Calculated properties

Crystal, Space group, Case, Theory, Lowest zone-center optical phonon frequency (negative if imaginary) [cm⁻¹]
InAlP2, I-42d, -1.5% biaxial strain in the (001) plane, PBEsol, 77.05
ZnHgCdTe3, "Imm2, No. 44", -, Stillinger-Weber (force field), 48.48